Calculations on Ge3N4 (R-3m) with HSE06+D3 yield a cell volume (hexagonal axes, 21 atoms) of 224.3 Å³. Calculations on ZrTiSi2 (P21/m) with PET-OMat-S (machine-learned potential) yield a cell volume of 131.4 Å³ and a number of formula units Z of 2. With DFT-PBEsol, we obtain for BaAl2S4 (Cccm) a cell volume of 698.7 Å³ and a number of atoms in the cell of 28. Calculations on Fe2CaS4 (I4/m) with SevenNet-l3i5 (machine-learned potential) yield a cell volume of 266.4 Å³ and a number of atoms in the cell of 14.